* In2AlGaTe4 in I-42m, No. 121: PET-MAD-S 1.6 (machine-learned potential) conventional cell volume 503.3 Å³, number of atoms in the cell 16